Calculated properties

fergusonite NbNdO4 / r2SCAN / volume of the unit cell (Z = 4) 321.4 Å³ / volume per atom 13.39 Å³
marcasite-type CoSe2 / PBEsol / cell volume 98.67 Å³ / number of formula units Z 2
hexagonal HfN2Nb [P-6m2] / PBE / unit cell volume 44.84 Å³ / number of formula units Z 1
Ac2SH4 [R-3m] / r2SCAN / conventional cell volume (hexagonal axes, 21 atoms) 349.1 Å³ / volume per atom 16.62 Å³
orthorhombic AlIn3La3Mg2Y3 [Imm2] / HSE06 / unit cell volume 677.0 Å³ / number of atoms in the cell 24
Ca8Ir2In [C2] / r2SCAN / volume of the conventional unit cell (Z = 2) 693.2 Å³
tetragonal AgCuPtZn [P4mm] / HSE03+SOC / volume of the unit cell (4 atoms) 58.48 Å³
orthorhombic Cd2F2In5O10Sc [I212121] / r2SCAN+rVV10 / unit cell volume (Z = 4) 1057 Å³
tetragonal Ag2BGaS4 [I-4] / HSE06 / cell volume V (Z = 2) 302.1 Å³ / volume per atom 18.88 Å³
CuAu2V3O12 [C2/c] / r2SCAN+U / unit cell volume (72 atoms) 1103 Å³
cubic IrSbTe [P213] / r2SCAN+rVV10 / unit cell volume (Z = 4) 265.9 Å³
trigonal Ca2ISb [P3m1] / LDA / cell volume V 144.8 Å³ / number of formula units Z 1